| compound | space group | case | theory | calculated energy band gap [eV] |
|---|---|---|---|---|
| orthorhombic Na2Fe(HPO3)2 | Pnma, No. 62 | - | r2SCAN+U | 3.38 |
| triclinic PbSbF7 | P-1, No. 2 | - | HSE06 | 5.52 |
| orthorhombic CGe3Si6 | Imm2, No. 44 | - | HSE06 | 0.48 |
| PtNi3O6 | R3 | - | HSE06 | 1.82 |
| Be2SeTe | I-42d | - | vdW-DF-cx | 2.16 |
| hexagonal YAgAl(10-10) slab | P-62m, No. 189 | 18.6 Å film | HSE06 | 0.00 |
| Cu2HgSiTe2Se2 | C2 | - | HSE06 | 0.80 |
| orthorhombic ZrSnSe4 | Pmn2_1, No. 31 | - | HSE06 | 0.13 |